At the r²SCAN level, Ce2HfTaN5 (Cmc21) shows a DOS(EF) (with SOC) of 0.28 per eV per atom.

According to r²SCAN, Rh5Ir3 intermetallic (Pmm2, #25) has a DOS(EF) (with SOC) of 1.09 per eV per atom and a cohesive energy including spin-orbit coupling of 5.71 eV per atom.

At the r²SCAN+rVV10 level, the thallium strontium cerium selenide Tl3Sr2CeSe6 (C2/m, #12) shows a DOS(EF) (with SOC) of 0.58 per eV per atom.

At the r²SCAN level, the rubidium palladium uranium sulfide Rb2Pd2US4 (C2/m, #12) shows a DOS(EF) (with SOC) of 0.33 per eV per atom.